First-principles data

## Ti$_2$VS$_4$ (space group C2/m)
r²SCAN results
elastic stiffness C46: 11.5 GPa